First-principles data

At the SOGGA11 level, Sr₃PtO₄ (I4/mmm) shows a unit cell volume of 265.8 Å³ and a number of atoms in the cell of 16.

According to PET-OMat-S+D3(BJ) (machine-learned potential), Hf₂TiVO₈ (Cm) has a unit cell volume (Z = 2) of 318.7 Å³.

At the SevenNet-0 (machine-learned potential) level, Sn₃Si₂GeS₁₂ (P1) shows a unit cell volume of 463.6 Å³ and a number of atoms in the cell of 18.

According to DFT-LDA, Cr2InB (P63/mmc) (remark: doubtful) has a unit cell volume (Z = 2) of 97.72 Å³.